First-principles data

C3H3S2I (P21/m) was studied in r²SCAN+D4, where its theoretical density equals 2.48 g/cm^3 and its energy relative to the most stable decomposition products equals 152 meV atom⁻¹.

the niobium nickel arsenide NbNiAs2 (Pnma) was studied in r²SCAN, where its theoretical density equals 8.11 g/cm^3, its energy relative to the most stable decomposition products equals -3 meV atom⁻¹, its E_coh equals 4.75 eV per atom and its electronic DOS g(E_F) equals 0.38 per eV per atom.

Within r²SCAN+rVV10, Cs2PbBrF5 (Cm) is found to have a theoretical density of 5.02 g/cm^3, an energy relative to the most stable decomposition products of 64 meV atom⁻¹ and an E_coh of 3.59 eV per atom.

Within GGA-PBEsol, zinc-blende gallium arsenide (F-43m) (ε_biax = -1.5% in the (001) plane) is found to have a theoretical density of 5.379 g/cm^3, a nearest-neighbor distance averaged over all atoms of 2.439 Å, a minimum first-shell distance around Ga of 2.439 Å, a longest Ga–neighbour distance in the first coordination sphere of 2.439 Å and a strain perpendicular to the (001) plane of 1.313 %. Measurements on unstrained GaAs (zincblende, F-43m) find a density of 5.317 g/cm³ (300 K).

lithium zirconium nitride (Li2ZrN2) (P-3m1) was studied in r²SCAN, where its theoretical density equals 4.38 g/cm^3 and its E_coh equals 5.00 eV per atom.

the lithium chromium molybdenum chloride LiCrMoCl7 (P2/c) was studied in r²SCAN, where its theoretical density equals 2.46 g/cm^3, its energy relative to the most stable decomposition products equals 13 meV atom⁻¹ and its E_coh equals 3.48 eV per atom.

Within r²SCAN+rVV10, K2CuF4 (Cmce) is found to have a theoretical density of 3.42 g/cm^3, an energy relative to the most stable decomposition products of -4 meV atom⁻¹ and an E_coh of 3.95 eV per atom. Measurements on K2CuF4 (I4/mmm) find a density of 3.29 g/cm³.

the barium technetium phosphide BaTcP (P4/nmm) was studied in GGA-PBEsol, where its theoretical density equals 5.52 g/cm^3 and its electronic DOS g(E_F) equals 0.89 per eV per atom.

Within r²SCAN, the potassium niobium nitride KNbN2 (I-42d) is found to have a theoretical density of 3.63 g/cm^3, an energy relative to the most stable decomposition products of 7 meV atom⁻¹ and an E_coh of 5.21 eV per atom.

Within GGA-PBE, Sr6InSbO2 (Fm-3m) is found to have a theoretical density of 4.74 g/cm^3, an energy relative to the most stable decomposition products of -7 meV atom⁻¹, an E_coh of 3.57 eV per atom and an electronic DOS g(E_F) of 0.04 per eV per atom.

the lithium silver hydride Li3Ag2H2 (R-3m) was studied in vdW-DF3-opt2, where its theoretical density equals 4.87 g/cm^3, its energy relative to the most stable decomposition products equals 40 meV atom⁻¹ and its electronic DOS g(E_F) equals 0.14 per eV per atom.

Cr2V7O10 (P-1) was studied in r²SCAN+U, where its theoretical density equals 5.29 g/cm^3.

Within r²SCAN+rVV10, Bi(OH)F2 (P1) is found to have a theoretical density of 7.23 g/cm^3, an energy relative to the most stable decomposition products of 20 meV atom⁻¹ and an E_coh of 3.88 eV per atom.

the barium neodymium vanadium oxide BaNdV2O6 (Fm-3m) (NM calculation) was studied in GGA-PBE, where its theoretical density equals 6.69 g/cm^3 and its electronic DOS g(E_F) equals 0.45 per eV per atom.

ScBe3As3 (R-3) was studied in r²SCAN, where its theoretical density equals 4.25 g/cm^3 and its E_coh equals 4.04 eV per atom.

orthorhombic lithium titanyl phosphate was studied in r²SCAN, where its theoretical density equals 3.23 g/cm^3, its energy relative to the most stable decomposition products equals -11 meV atom⁻¹ and its E_coh equals 5.82 eV per atom.

Li2SiO3 (Cmc21) was studied in r²SCAN, where its theoretical density equals 2.55 g/cm^3, its energy relative to the most stable decomposition products equals -42 meV atom⁻¹ and its E_coh equals 5.46 eV per atom. Measurements on it find a density of 2.52 g/cm³ (298 K).

La2In3Sn3 intermetallic (Pmmm) was studied in r²SCAN, where its theoretical density equals 7.42 g/cm^3, its energy relative to the most stable decomposition products equals 0 meV atom⁻¹, its E_coh equals 3.70 eV per atom and its electronic DOS g(E_F) equals 0.50 per eV per atom.

GdBrCl (P63mc) was studied in r²SCAN+rVV10, where its theoretical density equals 5.41 g/cm^3, its energy relative to the most stable decomposition products equals -4 meV atom⁻¹ and its E_coh equals 4.56 eV per atom.

Within r²SCAN, the strontium gallium nitride Sr3Ga2N4 (Pnna) is found to have a theoretical density of 5.24 g/cm^3, an energy relative to the most stable decomposition products of -9 meV atom⁻¹ and an E_coh of 4.15 eV per atom. Experiment gives it a density of 5.204 g/cm³ (orthorhombic, X-ray density).

zirconium diiodide (ZrI2) (R3m) was studied in r²SCAN+rVV10, where its theoretical density equals 6.18 g/cm^3, its energy relative to the most stable decomposition products equals 24 meV atom⁻¹ and its E_coh equals 3.99 eV per atom.

Within r²SCAN, beta-nickel(II) sulfide is found to have a theoretical density of 5.43 g/cm^3, an energy relative to the most stable decomposition products of 32 meV atom⁻¹, an E_coh of 4.26 eV per atom and an electronic DOS g(E_F) of 0.38 per eV per atom. Measurements on it find a density of 5.5 g/cm³ (millerite, specific gravity) and a cohesive energy of 4.12 eV per atom (millerite).

perovskite potassium zinc fluoride was studied in r²SCAN+rVV10, where its theoretical density equals 4.10 g/cm^3, its energy relative to the most stable decomposition products equals -25 meV atom⁻¹ and its E_coh equals 3.93 eV per atom. In the lab, it shows a density of 4.024 g/cm³ (cubic perovskite, 295 K, X-ray density).

Within r²SCAN, silver copper sulfide (AgCuS) (P21/m) is found to have a theoretical density of 6.65 g/cm^3, an energy relative to the most stable decomposition products of 94 meV atom⁻¹, an E_coh of 3.34 eV per atom and an electronic DOS g(E_F) of 0.33 per eV per atom. In the lab, AgCuS (stromeyerite, Cmcm) shows a density of 6.26 g/cm³ (calculated from X-ray cell).